Computed values

VSe in P63/mmc, -1% uniaxial strain along [0001] by r2SCAN-L (remark: not the ground state) → calculated band gap 0.00 eV
CaMg2(SO4)3 in No. 176, positive charge carriers (holes) by r2SCAN+SOC (remark: The holes are so heavy that they may hop rather than move in bands, which the calculation assumes) → Seebeck coefficient at 900 K (doping 1e+18 per cm³) 913 μV/K, Seebeck coefficient at 900 K (doping 1e+19 per cm³) 714 μV/K, Seebeck coefficient at 900 K (doping 1e+20 per cm³) 516 μV/K, Seebeck coefficient at 900 K (doping 1e+21 per cm³) 318 μV/K
Ca4LaO(BO3)3 in Cm, Ca on La's site, in the growth that favours it most by r2SCAN with HSE06 band edges (remark: further charges may be stable) → formation energy with Fermi level at valence band top (charge 0) 1.18 eV, formation energy with Fermi level at valence band top (charge -1) 2.54 eV
Zr5In7Ga5Sn3 in No. 66 by r2SCAN → density 7.90 g/cm³, energy above competing phases 37 meV/atom, cohesive energy 3.84 eV/atom, states at Fermi level 0.20 per eV per atom
Mg2TaN3 in C2/c by r2SCAN → mean longitudinal polar phonon 75 meV
ordered Sr0.5Ca0.5Ga2O4 in No. 44 by HSE06 → calculated least direct gap 4.76 eV, calculated band gap with spin-orbit coupling 4.76 eV
KMgF3(100) [Pm-3m]/Si(100) [Fd-3m] stack by r2SCAN+rVV10 → work of separation 0.468 J/m², shortest distance across 2.49 Å, interface dipole -1.04 eV
Sc3SbTe2 in No. 71, (001) surface plane by r2SCAN (remark: on (001), with the saddle 0.22 eV below the gas) → barrier to splitting gaseous H2 in r2SCAN 0 eV
Mg11Co2 in I-43m by r2SCAN → electrons outside the atoms per formula unit 0.32
Rb3Cu5Se5 in Imm2 by r2SCAN+rVV10, for the best-conducting or the mean polarisation → energy of the lowest plasmon for the best-conducting or the mean polarisation 1.49 eV
Y2O2Se in P-3m1 by r2SCAN → electron mass (in the ab plane) 0.61 m_e, electron mass (along c) 0.82 m_e
ordered PbZr0.25Ti0.75O3 in No. 107, substitutional Al on the Ti site, 4b site (0, 0.5, 0.27) by r2SCAN with HSE06 band edges (remark: further charges may be stable) → transition level above valence band (0/-1) 0.27 eV, transition level below conduction band (0/-1) 3.06 eV
Na2Ce3Br8 in P1 by r2SCAN+U → volume 33.3 Å³ per atom
LaNb7O12 in P21/c, La vacancy, in the growth that favours it most by r2SCAN with HSE06 band edges (remark: further charges may be stable) → formation energy with Fermi level at valence band top (charge -3) 3.25 eV
LaNaOS in No. 129 by HSE06 (remark: without LO-TO splitting) → highest zone-center phonon frequency 490 cm⁻¹
BaEuCu2S2F2 in No. 99 by r2SCAN → electron density of states mass 0.77 m_e, effective density of conduction states at 300 K 1.7e+19 per cm³, distance to the next conduction band of its spin 0.02 eV, distance to the conduction bottom of the other spin 0.02 eV, hole density of states mass 25 m_e, effective density of valence states at 300 K 3.1e+21 per cm³